Computed values

[r²SCAN] LaInGa₂ in P4/mmm: mean La Bader volume = 22.5 Å^3, mean In Bader volume = 25.4 Å^3, mean Ga Bader volume = 23.5 Å^3
[r²SCAN] Sc₂Pt₂Ga₃Si in Cm: Sc 3d partial density of states at the Fermi level per eV per Sc atom = 0.48, Pt 5d partial density of states at the Fermi level per eV per Pt atom = 0.12, Ga 4s partial density of states at the Fermi level per eV per Ga atom = 0.012, Ga 4p partial density of states at the Fermi level per eV per Ga atom = 0.15, Si 3p partial density of states at the Fermi level per eV per Si atom = 0.12
[r²SCAN] Mg₃Pd in P6₃/mmc: mean Mg Bader volume = 8.1 Å^3, mean Pd Bader volume = 53.3 Å^3
[r²SCAN+rVV10] CsAgIn₂Br₈ in P-3: 5p orbital population per Cs atom (occupied states) = 6.0, centre of gravity of the occupied Cs 5p states with respect to the top of the valence band = -7.21 eV, 4d orbital population per Ag atom (occupied states) = 9.9, centre of gravity of the occupied Ag 4d states with respect to the top of the valence band = -1.88 eV, 5s orbital population per In atom (occupied states) = 0.9, centre of gravity of the occupied In 5s states with respect to the top of the valence band = -6.34 eV
[r²SCAN] AgInF₄ in P2₁/c: C11 = 64.3 GPa, C12 = 47.6 GPa, C13 = 40.8 GPa, C22 = 79.5 GPa, C23 = 54.5 GPa, C33 = 88.0 GPa
[rVV10] WS₂ (tungsten disulfide) in P-6m2, external pressure of 4.5 GPa: computed Eg^dir = 1.874 eV; vs experiment: WS2 (phase not stated) at ambient pressure: smallest direct gap = 1.93 eV (single crystal, 5 K, exciton transition at K point, optical absorption)
[r²SCAN] post-titanite CaGe₂O₅: E(VB) − E(VB−1) = 0.00 eV
[MACE-MPA-0 (machine-learned potential)] Mg4IrAgGe2 in P-6m2: lowest optical phonon frequency at Γ (imaginary shown as negative) = 24.74 cm^-1
[r²SCAN+rVV10 with HSE06 band edges] BaZrO₃(100) with an IrO₂(100) overlayer, lattice match 2 (remark: this method failed a lab check: a barrier's change between two metals on one substrate): n-SBH = 2.89 eV, p-SBH = 1.79 eV
[r²SCAN] BaNiSn₃ in Pmn2₁: bandwidth of hyperbolic dispersion = 0.00 eV, ⟨ε2^inter⟩ (800–2500 nm) = 47
[r²SCAN] Ti2NiIn in P4/mmm: average volume per atom = 16 Å^3/atom
[r²SCAN] PrNi₉In₂ in P4/mbm: formation enthalpy = -0.2 eV atom⁻¹
[r²SCAN+rVV10] film of Bi₂Ir₂O₇(100) on CaHCl(001) (remark: this method failed a lab check: work of separation): W_sep = 0.26 J m⁻²
[r²SCAN] Ba₂NbO₃N in Pnma: theoretical density = 5.44 g/cc, energy above the convex hull of competing phases = 81 meV/atom, crystal binding energy relative to isolated atoms = 5.98 eV atom⁻¹
[r²SCAN] Mg₃IrPd₂ in P4/mmm: formation enthalpy = -0.6 eV atom⁻¹
[r²SCAN] La₅Ni₆In₁₁ in Cmmm, (010) face, terminated by 3 In, with In beneath: work function Φ = 4.0 eV
[LAK] Ba2CrNbS6 in Fm-3m (remark: not the ground state; doubtful: it includes the strain energy of another functional's geometry): formation enthalpy = -1.6 eV atom⁻¹
[HSE06] glassy Al₄₀O₆₀ (at.%), Na interstitial defect, ⟨…⟩ over sites (remark: this method failed its lab check; a learned potential made the glass; the carrier often lies away from the defect): (+/0) level relative to the valence band maximum = 5.22 eV, donor ionization energy (+/0) = 0.25 eV
[r²SCAN] tau4-FeAl₃Si₂ in Pbcn: average linear thermal expansivity at T = 300 K = 10.4 10⁻⁶/K, average linear CTE (300–1000 K) = 11.6 10⁻⁶/K, coefficient of thermal expansion at 300 K in the full quasiharmonic approximation = 10.9 10⁻⁶/K, mean Gruneisen coefficient γ(300 K) = 1.52, thermal pressure slope αV·KT at 300 K = 3.8 MPa/K, ZPE-induced relative change in equilibrium volume = 0.71 % of volume
[PBEsol, with HSE06's band energies] Bi₂OSe₂ in P4/nmm: electron weighted mobility μw (mobility × DOS mass^(3/2)) = 310 cm2/V·s, electron mobility μn parallel to c (tetragonal, trigonal or hexagonal symmetry) = 10 cm2/V·s
[r²SCAN] Pd₃GaBi₂ in Cmc2₁: dNN(Pd–Ga) = 2.52 Å, dNN(Pd–Bi) = 2.78 Å
[r²SCAN] SrLaPd₂Ge₄ in Amm2: average volume per atom = 21 Å^3/atom
[HSE06] BaCd2O3 in Immm: lowest optical phonon frequency at Γ (imaginary shown as negative) = -180.2 cm^-1
[r²SCAN and HSE06] Eu₇Cl₂F₁₂ in P-6: vibrational frequency with the highest IR intensity = 220 cm^-1, intensity of the strongest IR band = 1060 km/mol, summed IR intensity ΣI_IR = 4393 km/mol, frequency of the highest polar LO mode = 383 cm^-1